DFT results

Calculations on CdHg2ZnTe4 (R3m) with GGA-PBEsol yield a cell volume V (hexagonal axes) of 624.1 Å³, a number of atoms in the cell of 24 and a volume per atom of 26.01 Å³.

Calculations on TiAl3-type NbGa₃ with GGA-PBE yield a cell volume V (8 atoms) of 130.2 Å³.

Calculations on Cd3Al3Sb2AsSe3 (Cm) with r²SCAN yield a cell volume V (Z = 2) of 665.9 Å³.

Calculations on CaMgGe2P4 (I-4) with HSE yield a cell volume V (16 atoms) of 366.9 Å³.

With r²SCAN, we obtain for NaMg₄As₃ (P4/mmm) a cell volume V (Z = 1) of 195.2 Å³ and a volume per atom of 24.40 Å³.

With GGA-PBEsol, we obtain for MoSiC₂ (P-4m2) a cell volume V of 92.06 Å³ and a number of formula units Z of 2.

Calculations on SrAu₂Ga (Pnma) with r²SCAN yield a cell volume V of 354.6 Å³ and a number of formula units Z of 4.

Calculations on Pb₆SSe₂Te₃ (C2) with PET-OMAD-S (machine-learned potential) yield a cell volume V of 730.6 Å³, a number of formula units Z of 2 and a volume per atom of 30.44 Å³.

With vdW-DF2, we obtain for Hf₂TiSe₆ (R-3) a cell volume V (hexagonal axes, Z = 3) of 730.6 Å³.

Calculations on ZnMg₅Se₄Te₂ (P3m1) with PET-OMat-S (machine-learned potential) yield a cell volume V of 344.9 Å³ and a number of atoms in the cell of 12.

With r2SCAN+rVV10, we obtain for MgAuInSe₂ (Pccm) a cell volume V of 252.8 Å³, a number of atoms in the cell of 10 and a volume per atom of 25.28 Å³.

Calculations on AsO₂ (Pmna) with rev-vdW-DF2 yield a cell volume V (Z = 4) of 165.5 Å³.

Calculations on FeHf₂Ta₃O₁₃ (Cm) with GGA-PBE yield a cell volume V of 535.0 Å³ and a number of atoms in the cell of 38.

With r2SCAN+rVV10, we obtain for Hg4Te3S (I-42m) a cell volume V of 517.4 Å³ and a number of formula units Z of 2.

Calculations on ScYN₂ (P4/mmm) with r²SCAN yield a cell volume V of 52.41 Å³, a number of formula units Z of 1 and a volume per atom of 13.10 Å³.

With r2SCAN+rVV10, we obtain for CdS (R3m) a cell volume V (hexagonal axes) of 450.7 Å³ and a number of formula units Z of 9.